First-principles data

MgAg4 (I4/m) / r2SCAN / cell volume V: 174.1 Å³ / number of formula units Z: 2
Ta₃Pr₂O₈Se₂ (Pnnm) / r2SCAN / unit cell volume: 904.8 Å³ / number of formula units Z: 4 / volume per atom: 15.08 Å³
Ni₄La₃Ge₄ (Immm) / r2SCAN / unit cell volume: 425.3 Å³ / number of formula units Z: 2
Al5As3Se3 (Pmm2) / r²SCAN+rVV10 / unit cell volume: 261.2 Å³ / number of atoms in the cell: 11
AlAgCl₃Br (P1) / r2SCAN / unit cell volume: 178.4 Å³ / number of atoms in the cell: 6 / volume per atom: 29.73 Å³
AgAu2O2 (C2/m) / PBEsol / conventional cell volume: 161.0 Å³ / number of atoms in the cell: 10
BiGa₂Sr₂ (Cmmm) / HSEsol+SOC / volume of the unit cell: 286.3 Å³ / number of atoms in the cell: 10 / volume per atom: 28.63 Å³
Sr2SnSb2 (Cmc21) / r2SCAN / volume of the unit cell (Z = 4): 698.1 Å³ / volume per atom: 34.91 Å³
ν-dysprosium borate / r2SCAN / conventional cell volume (20 atoms): 221.4 Å³
Si₂CGe (P3m1) / PBEsol / unit-cell volume: 121.0 Å³ / number of formula units Z: 2
Sr6ZnBi2 (P-62m) / PBEsol / unit cell volume (9 atoms): 334.8 Å³
alpha-alane (aluminum hydride) / r²SCAN+D3 / volume of the conventional unit cell (hexagonal axes): 194.6 Å³ / number of formula units Z: 6 / volume per atom: 8.110 Å³
Ga₂AlInP₄ (Amm2) / r²SCAN+D4 / cell volume: 342.7 Å³ / number of formula units Z: 2
AlLaS₂ (Pm) / PET-OMat-S+D3(BJ) (machine-learned potential) / unit cell volume: 86.00 Å³ / number of atoms in the cell: 4 / volume per atom: 21.50 Å³
Bi₂TeS₂ (Pnma) / rev-vdW-DF2 / unit cell volume: 566.4 Å³ / number of formula units Z: 4
Al₂GaYN₄ (Pmm2) / optB88-vdW / cell volume V (Z = 1): 101.6 Å³